{"formula": "Ba3B2Se6", "sg": "C2/m, #12", "xc": "r2SCAN+rVV10 shifted to the HSE06 gap", "calculated E_onset − Eg [eV]": 0.15, "energy at which direct absorption first reaches 10 per micrometre [eV]": 3.38, "589 nm absorption coefficient due to k-conserving transitions [per μm]": 0.00, "ideal solar cell efficiency η (thickness L = 0.5 μm, direct absorption) [%]": 7.7}
{"formula": "non-crystalline Ge39Si24Te37", "xc": "r2SCAN+rVV10", "remark": "a learned potential made the glass", "ρ [g/cm³]": 4.850, "Young modulus [GPa]": 41.601, "mean number of nearest neighbours": 3.257, "mean nearest-neighbour bond distance [angstrom]": 2.540, "formation energy [eV per atom]": 0.103}
{"formula": "Rb3ZnSn4 intermetallic", "sg": "Pmmn, #59", "xc": "r2SCAN meta-GGA", "volume per atom [Å^3/atom]": 39}
{"formula": "Ba2Mg17", "sg": "R-3m", "xc": "r2SCAN meta-GGA", "formation energy per atom [eV per atom]": -0.1}
{"formula": "argyrodite-type Ag8SiS6", "sg": "Pna2_1, #33", "xc": "MS2", "remark": "it relaxed far from the starting structure", "formation energy per atom [eV per atom]": -0.2}
{"formula": "bismuth telluride (Bi2Te3)", "sg": "P-3c1, #165", "xc": "HSE06 hybrid DFT", "calculated band gap [eV]": 1.1, "experiment": "Bi2Te3 (R-3m): band gap 0.15 eV (0 K)"}
{"formula": "Rb2Pt3CmS6", "sg": "Fmmm, #69", "xc": "r2SCAN+rVV10", "4p-projected electron count per Rb site in the occupied bands": 6.0, "rubidium 4p band centre (filled states only, Fermi level at zero) [eV]": -10.58, "5d-projected electron count per Pt site in the occupied bands": 8.6, "platinum 5d band centre (filled states only, Fermi level at zero) [eV]": -2.76, "per-atom curium 6d orbital population (occupied states)": 2.1, "per-atom curium 5f orbital population (occupied states)": 7.1}
{"formula": "YNb2O5N", "sg": "P1, #1", "xc": "r2SCAN meta-GGA", "average Bader charge of Y [e]": 2.28, "average Bader charge of Nb [e]": 2.75, "average Bader charge of O [e]": -1.26, "average Bader charge of N [e]": -1.47}
{"formula": "barium gold phosphide (Ba5AuP)", "sg": "P2_1/m, #11", "xc": "r2SCAN+rVV10", "Vzz(P) [×10²¹ V/m²]": 0.78, "phosphorus electric field gradient (EFG) asymmetry parameter": 1}
{"formula": "rubidium lead plutonium bromide (RbPb2PuBr8)", "sg": "P2/m, #10", "xc": "r2SCAN+U", "formation energy per atom [eV per atom]": -1.5}
{"formula": "tin silicide (Sn7Si9)", "sg": "R3m, #160", "case": "at the lattice parameters of Ge7Si9", "xc": "HSE06 hybrid DFT", "calculated band gap [eV]": 0.0}
{"formula": "ScPd6Al intermetallic", "sg": "P4/mmm, #123", "xc": "r2SCAN meta-GGA", "ħω_p (intraband, unscreened) [eV]": 4.24, "total solar absorptance of an opaque surface [%]": 41, "visible transmittance T_vis at a film thickness of 10 nm [%]": 14, "hyperbolic spectral bandwidth Δ(ħω) [eV]": 0.00, "mean interband ε″ (800–2500 nm)": 32}
{"formula": "Ti3Mn2Ga intermetallic", "sg": "P4/mmm, #123", "xc": "r2SCAN meta-GGA", "interband imaginary permittivity ε″ at 0.5 eV": 21, "interband imaginary permittivity ε″ at 0.75 eV": 26, "interband imaginary permittivity ε″ at 1 eV": 28, "interband imaginary permittivity ε″ at 1.25 eV": 21, "interband imaginary permittivity ε″ at 1.5 eV": 21, "interband imaginary permittivity ε″ at 2 eV": 33}
{"formula": "BaYZn4 intermetallic", "sg": "P6/mmm, #191", "xc": "r2SCAN meta-GGA", "hyperbolic spectral bandwidth Δ(ħω) [eV]": 0.05, "mean interband ε″ (800–2500 nm)": 31}
{"formula": "La3CSb", "sg": "Cmcm, #63", "xc": "r2SCAN+rVV10", "5d-projected electron count per La site in the occupied bands": 2.1, "4f-projected electron count per La site in the occupied bands": 0.2, "lanthanum 4f band centre (filled states only, Fermi level at zero) [eV]": -1.50, "2p-projected electron count per C site in the occupied bands": 3.1, "carbon 2p band centre (filled states only, Fermi level at zero) [eV]": -1.58, "5s-projected electron count per Sb site in the occupied bands": 1.5}
{"formula": "YMgAl intermetallic", "sg": "P-62m, #189", "xc": "r2SCAN meta-GGA", "phonon cutoff energy [meV]": 41}
{"formula": "scandium rhodium phosphide (Sc2Rh5P2)", "sg": "P4/mmm, #123", "case": "(100) slab, terminated by Rh3P2 over Sc2Rh2", "xc": "r2SCAN meta-GGA", "electron work function [eV]": 5.0}
{"formula": "AsTeO4Br", "sg": "P-1", "xc": "r2SCAN+rVV10", "mass density [g/cm³]": 4.87, "formation energy ΔEcp relative to the most competing phases [meV atom⁻¹]": 78, "cohesion energy [eV per atom]": 3.63}
{"formula": "calcium phosphide (Ca8P5)", "sg": "Amm2, #38", "xc": "r2SCAN+rVV10", "density of states at the Fermi level [per eV per atom]": 0.28}
{"formula": "CoNi2Ga intermetallic", "sg": "P4/mmm, #123", "case": "-3% biaxial strain in (001), no Poisson relaxation", "xc": "HSE06 hybrid DFT", "N(E) within ~0.2 eV of EF [states/eV per atom]": 0.333, "electron spin polarization in an energy window around EF [%]": -20.04, "largest atomic spin magnetic moment [Bohr magnetons]": 2.013, "energy difference ΔE with respect to the unstrained lattice [meV atom⁻¹]": 23.92, "average of the two in-plane principal stresses (tension taken as positive) [GPa]": -11.71}
{"formula": "Zn2TeF8", "sg": "C2/m", "xc": "HSE06 hybrid DFT", "calculated band gap [eV]": 3.9}
{"formula": "Hg4Te3Se", "sg": "Pmn2_1, #31", "case": "electron carriers", "xc": "HSE06 + SOC", "absolute Seebeck coefficient S(T = 900 K) at doping level N = 1e+18 cm⁻³ [μV/K]": -75, "absolute Seebeck coefficient S(T = 900 K) at doping level N = 1e+19 cm⁻³ [μV/K]": -92}
{"formula": "cesium cerium copper arsenide (CsCeCu2As2)", "sg": "P-3m1, #164", "xc": "HSE06 hybrid DFT", "calculated band gap [eV]": 0.0}
{"formula": "copper beryllium gallium oxide (CuBe3GaO5)", "sg": "R3m, #160", "xc": "r2SCAN meta-GGA", "electronic dielectric constant": 4.32, "lowest optical phonon frequency at Γ [1/cm]": 103, "highest Γ-point phonon frequency including LO–TO splitting [1/cm]": 1043, "mean infrared-active phonon frequency [1/cm]": 478}
{"formula": "C4H14Cl4CuN2", "sg": "P2_1/c, #14", "xc": "r2SCAN+rVV10", "calculated band gap [eV]": 1.2}
{"formula": "lithium yttrium zirconium selenide (Li3Y3ZrSe8)", "sg": "R-3m, #166", "xc": "r2SCAN meta-GGA", "formation energy per atom [eV per atom]": -1.9}
{"formula": "(H3O)2ZrF6", "sg": "C2/c, #15", "xc": "r2SCAN+rVV10", "elastic constant C11 [GPa]": 50.3, "elastic constant C12 [GPa]": 26.0, "elastic constant C13 [GPa]": 31.0, "elastic constant C22 [GPa]": 76.0, "elastic constant C23 [GPa]": 29.4, "elastic constant C33 [GPa]": 98.8}
{"formula": "zirconium vanadium molybdenum germanide (ZrVMoGe2)", "sg": "Pmc2_1, #26", "xc": "PET-OMat-S (machine-learned potential)", "formation energy per atom [eV per atom]": -0.4}
{"formula": "lithium niobium oxide (Li5NbO5)", "sg": "C2/c, #15", "case": "neutral vacancy on the oxygen sublattice (V_{O}) (site 2 of 3), 44-site supercell", "xc": "DD-r2SCANH", "calculated largest spacing between adjacent energy levels near the Fermi level [eV]": 3.491, "calculated energy separation between the highest filled and lowest empty states [eV]": 3.449}
{"formula": "silver indium gallium sulfide (Ag2InGaS4)", "sg": "I-4, #82", "case": "silicon at the gallium position (Si_{Ga})", "xc": "HSE06 hybrid DFT", "(0/+1) CTL above the VBM [eV]": 1.80, "(0/+1) CTL below the CBM [eV]": 0.03}
{"formula": "Cs4Sr4(AsO3)3(BO3)", "sg": "R3, #146", "xc": "r2SCAN meta-GGA", "formation energy per atom [eV per atom]": -2.3}
{"formula": "Ti2Pd9Bi intermetallic", "sg": "P4/mmm, #123", "xc": "r2SCAN meta-GGA", "mean Ti Bader volume [Å³]": 9.6, "mean Pd Bader volume [Å³]": 16.5, "mean Bi Bader volume [Å³]": 19.0}